DFT results

compound & space group & case & functional & remark & result \\
\hline
calcium diselenite (CaSe$_2$O$_5$) & No. 15 & (0 0 1) face, film thickness 13.4 Å & MACE-MPA-0 (machine-learned potential) & - & surface energy 0.21 J/m² \\
SrB$_2$Br$_8$ & No. 15 & - & r2SCAN+rVV10 & - & unsigned quadrupole coupling constant (QCC) of B 0.638 MHz; highest ν$_{NQR}$(B) 0.339 MHz \\
La$_4$Ni$_3$Sb$_8$ & No. 115 & - & r2SCAN+rVV10 & - & plasma frequency ω$_p$ 3.36 eV; rms band velocity at the Fermi level 4.19 ×10⁵ m/s; ρ$_0$ × λ 20.6 ×10⁻¹⁶ Ω m²; smallest principal plasma frequency 0.84 eV; ω$_p$,max 4.07 eV; ρλ product along the best axis 14.1 ×10⁻¹⁶ Ω m² \\
Au$_2$SnTe$_3$ & No. 44 & - & r2SCAN+rVV10 & - & Au 5d orbital occupancy per atom 9.7; gold 5d band centre (filled states only, Fermi level at zero) -4.30 eV; Sn 5s orbital occupancy per atom 1.5; tin 5s band centre (filled states only, Fermi level at zero) -8.14 eV; Sn 5p orbital occupancy per atom 2.2; Te 5s orbital occupancy per atom 1.8 \\
sodium zinc antimonide (NaZnSb) & No. 129 & - & r²SCAN & - & maximum ρλ over the transport axes 649 ×10⁻¹⁶ Ω m² \\
Sr$_3$Si$_2$As$_4$ & No. 15 & hydrogen at an interstitial site & HSE & - & (+/-) charge transition level above the VBM 1.05 eV; (+/-) charge transition level below the CBM 0.45 eV \\
Zn$_3$BeTe$_4$ & No. 215 & - & a photodiode's simulation (drift-diffusion, with HSE06's gap and AMSET on r2SCAN's bands) & - & photodiode 3 dB bandwidth 7.27 GHz; bandwidth × quantum efficiency 7.27 GHz; saturation current density J$_{sat}$ 450.2 A/cm²; QE at 355 nm 100 % \\
Ba$_7$MnFe$_6$F$_{34}$ & No. 12 & - & HSE & - & high-frequency dielectric constant 2.37; refractive index n 1.54; double refraction 0.009; sub-bandgap reflectance 0.045; electronic polarisability 54.9 Å³ per formula unit \\
Cu$_2$CdGeSe$_2$S$_2$ & No. 5 & phosphorus substitutional on sulfur & r2SCAN, against HSE06's band edges & - & acceptor ionization energy 0.08 eV; depth of the defect's deepest level from the nearer band edge 0.08 eV \\
Ba$_2$InBi$_2$ & No. 127 & - & r2SCAN+rVV10 & - & unsigned quadrupole coupling constant (QCC) of In 186 MHz; highest ν$_{NQR}$(In) 31.0 MHz; V$_{zz}$(Bi) 73.7 ×10²¹ V/m²; EFG asymmetry (Bi) 0.95; unsigned quadrupole coupling constant (QCC) of Bi 752 MHz; highest ν$_{NQR}$(Bi) 116 MHz \\
Ca$_2$NiPdSn$_4$ & No. 38 & - & r²SCAN & - & Ni–Sn nearest-neighbor distance 2.69 Å; Pd–Sn nearest-neighbor distance 2.75 Å; Ca–Ni nearest-neighbor distance 3.03 Å; Ca–Pd nearest-neighbor distance 3.06 Å \\
RbBiCr4O14 & P21/c & interstitial Cr & r2SCAN with HSE06 band edges & further charges may be stable & no. of unpaired e⁻ (charge +5) 1; no. of unpaired e⁻ (charge +4) 2; no. of unpaired e⁻ (charge +2) 4 \\